Calculated properties

Task: estimate the PBE+D3(BJ) result for GaSe [P-6m2].
Answer: cell volume V (Z = 4) 196.3 Å³ and volume per atom 24.54 Å³

Q: What does PBE give for Mg3Te4Zn [No. 221]?
A: The volume of the unit cell is 208.5 Å³, the number of formula units Z is 1 and the volume per atom is 26.07 Å³.

Task: estimate the r2SCAN+rVV10 result for As2S3 (arsenic trisulfide) [No. 161].
Answer: unit-cell volume (hexagonal axes, Z = 6) 772.8 Å³

Q: What does AM05 give for CaCu5-type Cu5La?
A: The unit cell volume is 89.93 Å³ and the number of atoms in the cell is 6.

Q: What does MACE-MPA-0 (machine-learned potential) give for Ag8AuIn2Sb [No. 38]?
A: The unit cell volume is 469.8 Å³ and the number of atoms in the cell is 24.

Q: What does PBE give for antiperovskite CCo3Zn?
A: The cell volume V (5 atoms) is 51.88 Å³.

Q: What does r2SCAN give for FNa3O4Se [No. 215]?
A: The unit cell volume is 124.1 Å³, the number of atoms in the cell is 9 and the volume per atom is 13.79 Å³.

Task: estimate the r2SCAN+U result for O8VW2Y [No. 13].
Answer: cell volume 285.1 Å³ and number of atoms in the cell 24

Q: What does PBE+U give for Eu2Ge4TmZn4 [No. 71]?
A: The unit-cell volume is 451.2 Å³ and the number of atoms in the cell is 22.

Q: What does r2SCAN give for CoCuTa2 [No. 139]?
A: The unit cell volume (16 atoms) is 230.3 Å³.

Q: What does r2SCAN+U give for FeMgO4Si olivine?
A: The unit cell volume (28 atoms) is 299.9 Å³.

Q: What does r2SCAN give for FeMo4Ta5 [No. 123]?
A: The cell volume (Z = 1) is 162.4 Å³ and the volume per atom is 16.24 Å³.

Task: estimate the HSE06 result for HfRu2Zr [No. 123].
Answer: unit-cell volume 67.82 Å³ and number of atoms in the cell 4

Q: What does r2SCAN give for B2Mn4NiSi [No. 140]?
A: The unit cell volume is 329.6 Å³ and the number of atoms in the cell is 32.

Task: estimate the r2SCAN+rVV10 result for Co24TaSe50 [P-3m1].
Answer: unit cell volume 1354 Å³ and number of atoms in the cell 75

Task: estimate the r2SCAN result for SrBr2 [Pnma].
Answer: unit cell volume (12 atoms) 421.9 Å³ and volume per atom 35.16 Å³

Q: What does r2SCAN give for Y3Li2Ag [P4/mmm]?
A: The conventional cell volume (6 atoms) is 151.2 Å³.

Q: What does rSCAN give for CHfSeZr [No. 187]?
A: The volume of the unit cell (8 atoms) is 128.6 Å³.

Task: estimate the rVV10 result for Ag2Te4W [No. 121].
Answer: unit-cell volume (Z = 2) 448.7 Å³ and volume per atom 32.05 Å³

Task: estimate the PBE result for Er2Ni3Si5 [No. 72].
Answer: unit cell volume 594.0 Å³ and number of atoms in the cell 40

Task: estimate the r2SCAN-L result for cubic perovskite CsCaCl3 [Pm-3m].
Answer: unit cell volume 155.6 Å³, number of formula units Z 1 and volume per atom 31.11 Å³

Task: estimate the HSE06+D3(BJ) result for S4TiZr [No. 10].
Answer: unit cell volume (6 atoms) 117.7 Å³

Q: What does LDA give for Li2MgHgAs2 [P-4m2]?
A: The volume of the conventional unit cell (6 atoms) is 115.9 Å³.

Task: estimate the AM05 result for AsGa5In3P6Sb [No. 8].
Answer: unit cell volume 764.1 Å³ and number of atoms in the cell 32

Q: What does r2SCAN give for Ir4Si4Sr3 [No. 217]?
A: The unit cell volume (Z = 2) is 432.3 Å³ and the volume per atom is 19.65 Å³.

Q: What does r2SCAN+U+rVV10 give for MnCl (manganese monochloride) [No. 11]?
A: The cell volume V (4 atoms) is 88.12 Å³.

Task: estimate the r2SCAN result for ScAuC2 [Amm2].
Answer: cell volume V (Z = 2) 110.5 Å³

Q: What does r2SCAN+rVV10 give for K2YAcSe4 [P2/m]?
A: The volume of the conventional unit cell (Z = 1) is 250.6 Å³.

Q: What does PET-OMat-S (machine-learned potential) give for Al3GaSb4 [No. 156]?
A: The volume of the conventional unit cell is 241.6 Å³, the number of formula units Z is 1 and the volume per atom is 30.19 Å³.

Task: estimate the r2SCAN+rVV10 result for KMoO6V [No. 160].
Answer: unit-cell volume (hexagonal axes) 344.5 Å³ and number of formula units Z 3

Task: estimate the r2SCAN+U+rVV10 result for BrCl5CrMn2 [No. 8].
Answer: unit cell volume (Z = 2) 425.3 Å³

Task: estimate the r2SCAN result for N2ScTi2 [No. 166].
Answer: unit cell volume (hexagonal axes, 15 atoms) 179.7 Å³